Calculated properties

SrPdO2 (P4/mmm, no. 123) by HSE06 → total spin moment 0.00 μB/formula unit
RbLiO (P4/nmm, no. 129) by r2SCAN+rVV10 → net magnetic moment 0.00 μB per formula unit
CrGa2Te4 (P-3m1, no. 164) by r2SCAN+rVV10 → magnetic moment per formula unit 3.77 μB
L12 FePd3 by r2SCAN → magnetic moment per formula unit 4.46 μB
CsCuCdF6 (Imma, no. 74) by r2SCAN → total spin moment 0.00 μB/formula unit
Hf6TaN8 (Fm-3m) by r2SCAN → net magnetic moment 0.00 μB/formula unit
ScFe2GeC (Cmcm, no. 63) by PBEsol (remark: doubtful: it relaxed to a cell whose proportions differ from the given one's by over 8%; other calculations of this phase find no net moment) → total spin moment per formula unit 0.60 μB
Sc3ZrBN3 (Pm-3m) by r2SCAN → magnetic moment 0.00 μB/formula unit
YIrP (P-6m2, no. 187) by PBE → total spin moment 0.00 μB per formula unit
LaFe4P12 (Im-3) by r2SCAN → net moment per formula unit 0.00 μB
Li4Bi2O5 (Cmcm, no. 63) by r2SCAN → net moment per formula unit 0.00 μB
fluorite-type LaH2 (Fm-3m) by r2SCAN → net moment 0.00 μB/formula unit
WTi2O6 (P-31m, no. 162) by LDA → net magnetic moment 1.30 μB per formula unit
Zr3V2Ga4 (Pnma) by r2SCAN → magnetic moment 0.00 μB per formula unit
BaZnOS (Cmcm, no. 63) by HSE06 → magnetic moment 0.00 μB per formula unit
Y16AgZn7S32 (P-43m, no. 215) by r2SCANh → net magnetic moment 0.00 μB per formula unit
Hg3AsTe4I (P63mc) by HSE06+D3 → total magnetic moment 0.00 μB/formula unit
Zr5Sb3 (Pnma, no. 62) by r2SCAN+rVV10 → total spin moment per formula unit 0.00 μB
CoGa4Al (I4/mcm, no. 140) by PBEsol → total magnetic moment per formula unit 0.00 μB
HfVI6 (P-31m) by r2SCAN+rVV10 → net magnetic moment 0.00 μB per formula unit
SrSn3Se4 (R-3m, no. 166) by r2SCAN → magnetic moment 0.00 μB/formula unit
NiTa4Te4 (P4/m, no. 83) by r2SCAN+rVV10 (remark: the magnetic order is undecided) → net magnetic moment 0.51 μB per formula unit
Cu2FeAlO4 (P-3m1, no. 164) by MS-PBEl (remark: other calculations of this phase find no net moment) → net moment 3.52 μB/formula unit
Fe2PtNi5 (Pmmm, no. 47) by rev-vdW-DF2 (remark: another spin order may be lower) → total spin moment 9.45 μB/formula unit